First-principles data

crystal  symmetry  case  method  volume per atom [Å³/atom]
orthorhombic PbGe2SSe2  Imm2, no. 44  at 6 gigapascals  DFT-PBEsol  21.3